Simulation summary

[HSE06] FGdO3Te (P2_1/m): calculated band gap = 4.5 eV
[r²SCAN] GaPt2Ta (P6_3/mmc): energy of formation = -0.7 eV/atom
[r²SCAN] CLa2O7Si (P-1): strongest Raman line = 302 cm-1, strongest Raman line percent of area = 10, strongest Raman line efficiency = 31 ×10⁻⁹ per cm per sr, total Raman efficiency = 320 ×10⁻⁹ per cm per sr, mean electronic permittivity = 3.46
[HSE06 + spin-orbit coupling] ZnO/Zn0.8125Cd0.1875O heterojunction on ZnO(10−10): electron barrier from the first layer into the second = -0.426 eV, calculated first layer's gap = 2.47 eV, calculated second layer's gap = 1.95 eV
[r²SCAN+D3(BJ)] PtS2Se2V (Pm): largest spin moment on one atom = 1.238 μB
[r²SCAN+U+rVV10] CsSnVBr6 (P312): sizes of spin moments (with spin-orbit coupling, Sn) = 0.17 μB, sizes of spin moments (with spin-orbit coupling, V) = 2.40 μB
[r²SCAN] Au3BaGa4 (P4/mmm): volume = 22 Å³/atom
[Ziman's formula (on r²SCAN's electron-phonon coupling, with PBEsol's spin-orbit correction)] rock salt SbSc: rise of the phonon-limited resistivity with temperature at 300 K in r2SCAN, with any correction for spin-orbit coupling = 0.373 % per K
[derived from the study of a defect (r²SCAN, against HSE06's band edges), and from the study of self-trapping (r²SCAN, with the carrier's self-interaction removed)] CsNaTiO3 (Cmcm): cost of replacing a hole by a proton = -0.99 eV
[r²SCAN] O5Sb2 (C2/c): bulk over shear modulus = 1.70, longitudinal sound speed = 6.37 km/s, transverse sound speed = 3.66 km/s, mean sound speed = 4.06 km/s, Debye temperature = 536 K, minimum lattice thermal conductivity = 1.5 W/(m K)
[r²SCAN with HSE06 band edges] CaO3Si-walstromite, point defect O_i, under the most favorable growth conditions for the defect: formation energy with Fermi level at valence band top (charge +2) = 1.41 eV, formation energy with Fermi level at valence band top (charge +1) = 1.64 eV, formation energy with Fermi level at valence band top (charge 0) = 2.73 eV, formation energy with Fermi level at valence band top (charge -1) = 5.71 eV, formation energy with Fermi level at valence band top (charge -2) = 8.80 eV
[r²SCAN] Cu3Ni (Pmmn): states at the Fermi level = 0.40 per eV per atom
[r²SCAN] Ga5PtY (P4/mmm): mean Bader charge (Y) = 1.53 e, mean Bader charge (Pt) = -1.43 e, mean Bader charge (Ga) = -0.02 e
[r²SCAN] Ca2Cu3Ge4Rh (P-4m2): elastic constant (C11) = 124 GPa, elastic constant (C12) = 64.6 GPa, elastic constant (C13) = 81.0 GPa, elastic constant (C33) = 146 GPa, elastic constant (C44) = 34.3 GPa, elastic constant (C66) = 31.1 GPa
[r²SCAN] Ba3Nb2S7 (I4/mmm): net moment = 0.0 μB/atom
[G₀W₀@r²SCAN (with r²SCAN's spin-orbit coupling added)] AgGaMgSe3 (Cm): calculated least direct gap by G0W0 with spin-orbit coupling = 1.63 eV, calculated excess of the least direct gap over the band gap by G0W0 with spin-orbit coupling = 0.04 eV
[HSE06] Hg4Pb2S3Se3 (P1) (remark: doubtful: it relaxed to a cell whose proportions differ from the given one's by over 8%): energy of formation = -0.3 eV/atom
[a dielectric-dependent hybrid + spin-orbit coupling] β-In0.5Al1.5O3/β-Ga1.75In0.25O3 heterojunction on β-Ga1.75In0.25O3(010) (remark: this method failed a lab check: barrier for holes): hole barrier from the first layer into the second = -0.168 eV
[r²SCAN and HSE06] Ca6FeN5 (P6_3/mcm): strongest infrared line = 690 cm-1, strongest infrared line's intensity = 2814 km/mol, total infrared intensity = 10349 km/mol, highest polar longitudinal frequency = 748 cm-1
[r²SCAN] N3RuSr (P2/m): bulk modulus = 82 GPa
[PET-OMat-S (machine-learned potential)] V2InC (P63/mmc): volume = 13 Å³/atom
[r²SCANh] N48SbSc15W16 (P1), non-spin-polarized: density = 7.88 g/cm³
[r²SCAN] Ag2GeMgS4 (Pc): bulk modulus = 59 GPa
[r²SCAN+rVV10 with HSE06 band edges] Ag2CdSSe3Sn (Cm), point defect Vac_Sn: unpaired electrons (charge +2) = 0.00, unpaired electrons (charge +1) = 1, unpaired electrons (charge 0) = 0.00
[r²SCAN] Co3InSn2 (P6/mmm): calculated band gap with spin-orbit coupling = 0.00 eV
[r²SCAN+rVV10 shifted to the HSE06 gap] C12H8Br2O4S2 (C2/c): refractive index at long wavelengths = 1.93, electronic permittivity = 3.74, refractive index at 589 nm = 2.06, birefringence at long wavelengths = 0.136, birefringence at 589 nm = 0.182, Abbe number = 7.0
[r²SCAN+rVV10 with HSE06 band edges] R-3m YOF(0001) on P63/mmc MoSe2(0001), fit 2: valence offset (film less substrate) = -2.16 eV, conduction offset (film less substrate) = 3.10 eV
[r²SCAN] Nb4AlC3 (P63/mmc), dilute Sb solute (remark: it replaces Al; with a chemical potential of -0.49 eV for the replaced atom): heat of solution from its element = 0.34 eV
[r²SCAN] γ′-AlCu3, dilute solid solution of ruthenium (remark: it replaces Cu; with a chemical potential of -0.07 eV for the replaced atom): heat of solution from its element = 0.04 eV
[M06-SX] SrNb2Se6 (P-31m): calculated smallest direct gap = 1.569 eV, median energy of the optical transitions = 2.968 eV
[r²SCAN shifted to the HSE06 gap] GaHSnSr (P3m1): refractive index at 589 nm (across c) = 4.97, refractive index at 589 nm (along c) = 3.96
[r²SCAN+rVV10] FrSb (P2_12_12_1): mean Bader charge (Fr) = 0.70 e, mean Bader charge (Sb) = -0.70 e